Formula	Symmetry	System	Method	Remark	Result
orthorhombic La₂Au₃Sb	#69	-	r2SCAN	-	worst-axis ρ0λ 39.5 ×10⁻¹⁶ Ω m²
monoclinic BaCaH₂O₂At₂	#8	-	PBEsol	-	directionally averaged hole effective mass (harmonic mean) 0.835 m₀; VRH shear modulus G 6.08 GPa; aggregate Young's modulus Y (VRH) 16.82 GPa; highest Γ-point phonon frequency of the simulation cell 3624 1/cm; E_mix (ref. CaHOAt and BaHOAt, both C2/m) 13.29 meV per atom; νH 0.383
Ba6Te3SeS2	C2/m	Te vacancy, site 2a at 0 0 0	r²SCAN+rVV10 with HSE06 band edges	further charges may be stable	number of unpaired electrons in the +2 charge state 0.00; number of unpaired electrons in the +1 charge state 1
tetragonal Cs₂VCl₄	#139	-	r²SCAN+U+rVV10	-	ΔHf -2.04 eV per atom
PbTiO₃(100) [Pm-3m] deposited on MoSe₂(0001) [P6₃/mmc]	-	-	r²SCAN+rVV10	-	W_sep 0.511 J/m²; closest atomic contact across the interface 2.95 Å; interface dipole Δ 0.303 eV
trigonal caesium tellurite (Cs₂TeO₃)	#143	Bi replacing Te, 1 of 6 replaced	AM05	doubtful: it includes the strain energy of another functional's geometry	substitution energy 2.26 eV
C18H26N4O10S2	P-1	-	r²SCAN+rVV10	-	number of electrons in occupied 2p states per C atom 2.8; band center ε_2p − E_VBM of occupied C states -4.96 eV; number of electrons in occupied 1s states per H atom 0.6; band center ε_1s − E_VBM of occupied H states -6.42 eV; number of electrons in occupied 2p states per O atom 4.9; band center ε_2p − E_VBM of occupied O states -3.89 eV
kesterite Cu₂BeSnSe₄	-	Mg replacing Cu, under growth conditions most conducive to the defect, on the 2a site at (0, 0, 0)	r²SCAN with HSE06 band edges	-	formation energy at the VBM for charge state +1 -0.08 eV; formation energy at the VBM for charge state 0 1.10 eV
cubic Hf₃Ni₃As₄	#220	-	r2SCAN	-	mean Hf on-site force constant 138 N/m; mean Ni on-site force constant 182 N/m; mean As on-site force constant 166 N/m
Ca₃WO₆(10-1) [P2₁/c] deposited on Gd₃BiO₃(100) [C2/m]	-	-	r²SCAN+rVV10	-	W_sep 1.75 J/m²; closest atomic contact across the interface 2.03 Å; interface dipole Δ 0.20 eV
tetragonal copper(II) metaarsenite (CuAs₂O₄)	#135	-	RPBE	it relaxed far from the starting structure; the highest of several in any direction	wavenumber of the LO mode at the zone centre 720 1/cm
Sr2LuNbO6	P21/c	-	r2SCAN	without LO-TO splitting	ω_max(Γ) 792 1/cm